DFT results

crystal  symmetry  functional  result
Na2RuRh3B4  C2  DFT (r2SCAN)  volume of the conventional unit cell 281.0 Å³; number of formula units Z 2; volume per atom 14.05 Å³
TiAl3-type TaPd₃  -  N12  volume of the conventional unit cell (8 atoms) 120.5 Å³; volume per atom 15.07 Å³
SrSnS₂  Cm  vdW-DF  cell volume V (Z = 2) 229.0 Å³
Zr₄Al  I4/m  DFT (PBEsol)  unit cell volume (10 atoms) 208.8 Å³; volume per atom 20.88 Å³
Sc₂PBr  P4/mmm  rSCAN  cell volume (Z = 1) 74.87 Å³; volume per atom 18.72 Å³
Ru₂Pt  R32  MACE-MPA-0 (machine-learned potential)  unit cell volume (hexagonal axes, 18 atoms) 256.8 Å³
Sc₃Ni₂Ga  P4/mmm  DFT (r2SCAN)  volume of the conventional unit cell 99.78 Å³; number of atoms in the cell 6
tetragonal scheelite bismuth orthovanadate  -  PET-OMAD-S+D3(BJ) (machine-learned potential)  unit cell volume 295.7 Å³; number of formula units Z 4
L21 MnNi₂Ga  -  WC  unit cell volume (Z = 4) 188.6 Å³; volume per atom 11.79 Å³
In₃P₂N  Imm2  DFT (r2SCAN)  cell volume V 262.7 Å³; number of formula units Z 2; volume per atom 21.89 Å³
In3NSb2  P3m1  r2SCAN+SOC  cell volume 168.4 Å³; number of atoms in the cell 6; volume per atom 28.06 Å³
tetragonal dimagnesium titanate  -  DFT (PBEsol)  cell volume V (28 atoms) 299.7 Å³